Computed values

Within r2SCAN, LaCoAl4 in Pmma is found to have a stiffness coefficient c$_{44}$ of 83.0 GPa, a stiffness coefficient c$_{55}$ of 49.8 GPa and a stiffness coefficient c$_{66}$ of 93.6 GPa.
C12H13NO4 in P-1 was studied in r2SCAN+rVV10, where its stiffness coefficient c$_{44}$ equals 6.4 GPa, its stiffness coefficient c$_{55}$ equals 8.0 GPa, its stiffness coefficient c$_{66}$ equals 7.5 GPa, its stiffness coefficient c$_{14}$ equals 2.5 GPa, its stiffness coefficient c$_{15}$ equals 3.8 GPa and its stiffness coefficient c$_{16}$ equals 5.3 GPa.
CrNi2B4 in Immm was studied in r2SCAN, where its stiffness coefficient c$_{11}$ equals 370 GPa, its stiffness coefficient c$_{12}$ equals 145 GPa, its stiffness coefficient c$_{13}$ equals 151 GPa, its stiffness coefficient c$_{22}$ equals 533 GPa, its stiffness coefficient c$_{23}$ equals 156 GPa and its stiffness coefficient c$_{33}$ equals 555 GPa.
Within r2SCAN, Pt$_{2}$ZnAl$_{3}$ in Pmc2$_{1}$ is found to have a stiffness coefficient c$_{44}$ of 59.2 GPa, a stiffness coefficient c$_{55}$ of 92.4 GPa and a stiffness coefficient c$_{66}$ of 91.9 GPa.
C6H6CoNO3P in P-1 was studied in r2SCAN+rVV10, where its stiffness coefficient c$_{45}$ equals 2.5 GPa, its stiffness coefficient c$_{46}$ equals 2.0 GPa and its stiffness coefficient c$_{56}$ equals 2.1 GPa.
HfIr$_{2}$Zn in Fm$\bar{3}$m was studied in r2SCAN, where its stiffness coefficient c$_{11}$ equals 322 GPa, its stiffness coefficient c$_{12}$ equals 186 GPa and its stiffness coefficient c$_{44}$ equals 127 GPa.
Within r2SCAN+U, K3VF6 in C2/m (remark: elastically unstable) is found to have a stiffness coefficient c$_{46}$ of -3.1 GPa.
Within r2SCAN, HfRhZn in Cmcm is found to have a stiffness coefficient c$_{11}$ of 259 GPa, a stiffness coefficient c$_{12}$ of 132 GPa, a stiffness coefficient c$_{13}$ of 125 GPa, a stiffness coefficient c$_{22}$ of 224 GPa, a stiffness coefficient c$_{23}$ of 119 GPa and a stiffness coefficient c$_{33}$ of 265 GPa.